With DFT (PBE), we obtain for Ru₃IrSi₂ (ruthenium iridium silicide) (P4/mmm) a cell volume V (6 atoms) of 78.96 Å³.
Calculations on 1T-S₂Ta with r2SCAN+rVV10 yield a unit cell volume (Z = 1) of 58.32 Å³ and a volume per atom of 19.44 Å³.
With DFT (r2SCAN), we obtain for Sc4MoWO12 (Amm2) a volume of the unit cell (36 atoms) of 441.1 Å³.
With DFT (r2SCAN), we obtain for intermetallic Ti₄NiAg (Cmmm) a cell volume V (12 atoms) of 189.8 Å³.
Calculations on C₂Ge₂HfSi₃ (P3m1) with rVV10 yield a conventional cell volume (8 atoms) of 124.4 Å³ and a volume per atom of 15.55 Å³.
Calculations on Be₂N₂OSi (Cmc2₁) with DFT (r2SCAN) yield a unit cell volume of 188.9 Å³ and a number of formula units Z of 4.
Calculations on Mg3H2Cl4 (I4/mmm) with DFT (PBEsol) yield a cell volume V of 386.9 Å³, a number of atoms in the cell of 18 and a volume per atom of 21.49 Å³.
With MACE-MPA-0+D3(BJ) (machine-learned potential), we obtain for MgO₄S (I4̄) a cell volume of 195.9 Å³ and a number of atoms in the cell of 12.
Calculations on CsCd₄As₃ (cesium cadmium arsenide) (P4/mmm) with DFT (PBE) yield a volume of the unit cell (8 atoms) of 231.7 Å³ and a volume per atom of 28.97 Å³.
Calculations on CaCl₆GeLi₂ (C2/c) with r2SCAN+rVV10 yield a cell volume (Z = 4) of 970.4 Å³.
Calculations on Si4H (Cmce) with DFT (PBE) yield a cell volume of 781.6 Å³ and a number of formula units Z of 8.
With SevenNet-0 (machine-learned potential), we obtain for Sc2PbTiO6 (P4/mmm) a volume of the conventional unit cell (10 atoms) of 128.2 Å³ and a volume per atom of 12.82 Å³.
With DFT (PBEsol), we obtain for NaYbSe2 (P63/mmc) a conventional cell volume of 195.6 Å³, a number of atoms in the cell of 8 and a volume per atom of 24.46 Å³.
Calculations on ClO₃STl (R3̄m) with DFT (r2SCAN) yield a unit cell volume (hexagonal axes) of 676.1 Å³, a number of atoms in the cell of 36 and a volume per atom of 18.78 Å³.
Calculations on BaBrO₆Rh (P312) with LAK yield a conventional cell volume (9 atoms) of 133.7 Å³.
With LAK, we obtain for β-O₂Pb (P4₂/mnm) a volume of the unit cell (6 atoms) of 87.51 Å³ and a volume per atom of 14.59 Å³.